{"formula": "MnHfGe", "sg": "P-62m, No. 189", "case": "(20-21) surface plane", "xc": "r²SCAN", "surface formation energy [J/m²]": 1.91}
{"formula": "damiaoite (In2Pt)", "case": "(2 1 1) surface plane", "xc": "r²SCAN", "surface formation energy [J/m²]": 1.09}
{"formula": "Cu4Nd3Ge4", "sg": "Immm, No. 71", "case": "(1 0 0) surface plane, top layer Cu4Nd3Ge4, then Cu4Nd3Ge4", "xc": "r²SCAN", "surface formation energy [J/m²]": 1.53}
{"formula": "Li4PbTe3", "sg": "R-3m", "case": "(10-14) surface", "xc": "r2SCAN+rVV10", "surface formation energy [J/m²]": 0.34}
{"formula": "BeMgSe2", "sg": "I-42d, No. 122", "case": "(1 0 1) surface plane", "xc": "r²SCAN", "surface formation energy [J/m²]": 0.65}
{"formula": "L21 GaHfNi2", "case": "(1 1 0) surface plane, top layer GaHfNi2, then GaHfNi2", "xc": "r²SCAN", "surface formation energy [J/m²]": 1.80}
{"formula": "PdCr4", "sg": "I4/m, No. 87", "case": "(1 0 0) surface plane", "xc": "r2SCAN+rVV10", "surface formation energy [J/m²]": 2.22}
{"formula": "Ag3Cu3P2S8", "sg": "P1", "case": "(01-1) surface", "xc": "r²SCAN", "surface formation energy [J/m²]": 0.19}
{"formula": "BaSi2 (barium silicide)", "sg": "P6/mmm, No. 191", "case": "(10-11) surface plane", "xc": "r²SCAN", "surface formation energy [J/m²]": 0.41}
{"formula": "LaMgB3O7", "sg": "Cmme", "case": "(221) surface, ending in half a plane of O over B", "xc": "r²SCAN", "surface formation energy [J/m²]": 0.99}
{"formula": "LiH2AsO4", "sg": "Pna21", "case": "(110) surface", "xc": "r²SCAN", "surface formation energy [J/m²]": 0.32}
{"formula": "Cu2MgGeSeS3", "sg": "Cm", "case": "(001) surface", "xc": "r²SCAN", "remark": "may be polar", "surface formation energy [J/m²]": 1.07}
{"formula": "CrLaGe3", "sg": "P63/mmc, No. 194", "case": "(0001) surface plane, top layer half a layer of Cr, then LaGe3 and Cr", "xc": "r²SCAN", "surface formation energy [J/m²]": 1.01}
{"formula": "AgZn2AlS4", "sg": "I-42m", "case": "(101) surface", "xc": "r²SCAN", "surface formation energy [J/m²]": 0.57}
{"formula": "HfNbB3", "sg": "Cmcm", "case": "(131) surface", "xc": "r²SCAN", "surface formation energy [J/m²]": 3.05}
{"formula": "double perovskite barium indium tantalate", "case": "(1 1 0) surface plane, top layer 2 O, then Ba2InTaO2", "xc": "r²SCAN", "surface formation energy [J/m²]": 1.45}
{"formula": "Sn2ZnO5", "sg": "Cmcm, No. 63", "case": "(0 0 1) surface plane, top layer half a layer of ZnO, then O", "xc": "r²SCAN", "surface formation energy [J/m²]": 1.21}
{"formula": "defect pyrochlore thallium metaniobate", "case": "(1 1 1) surface plane", "xc": "r²SCAN", "remark": "may be polar", "surface formation energy [J/m²]": 0.88}
{"formula": "LN-type zinc tin trioxide", "case": "(01-12) surface plane", "xc": "r2SCAN+rVV10", "remark": "may be polar", "surface formation energy [J/m²]": 1.81}
{"formula": "Pd5ScS", "sg": "P4/mmm, No. 123", "case": "(1 0 1) surface plane, top layer half a layer of Pd, then Pd and Pd", "xc": "r²SCAN", "surface formation energy [J/m²]": 1.38}
{"formula": "RhCa2BaO5", "sg": "Immm, No. 71", "case": "(1 0 1) surface plane", "xc": "r²SCAN", "surface formation energy [J/m²]": 1.24}
{"formula": "PtLi2Sb", "sg": "F-43m, No. 216", "case": "(3 3 1) surface plane", "xc": "r2SCAN+rVV10", "surface formation energy [J/m²]": 0.92}
{"formula": "ScZnHgCuTe4", "sg": "I-4, No. 82", "case": "(1 0 2) surface plane", "xc": "r²SCAN", "surface formation energy [J/m²]": 0.26}
{"formula": "Mg10N", "sg": "P-3m1, No. 164", "case": "(0001) surface plane", "xc": "r²SCAN", "surface formation energy [J/m²]": 0.62}